{"formula": "In2Pd4Ba", "sg": "I4/mcm", "xc": "r²SCAN", "absolute value of the nuclear quadrupole coupling constant of palladium [MHz]": 121, "frequency of the uppermost Pd NQR line [MHz]": 34.5, "principal EFG component Vzz at the In site [×10²¹ V/m²]": 11.2, "quadrupole asymmetry parameter for indium": 0.25, "absolute value of the nuclear quadrupole coupling constant of indium [MHz]": 209, "frequency of the uppermost In NQR line [MHz]": 34.7}
{"formula": "CuCaBaGe3", "sg": "Fmmm", "xc": "r²SCAN", "absolute value of the nuclear quadrupole coupling constant of calcium [MHz]": 0.260, "frequency of the uppermost Ca NQR line [MHz]": 0.055, "principal EFG component Vzz at the Cu site [×10²¹ V/m²]": 4.44, "quadrupole asymmetry parameter for copper": 0.04, "absolute value of the nuclear quadrupole coupling constant of copper [MHz]": 23.6, "frequency of the uppermost Cu NQR line [MHz]": 11.8}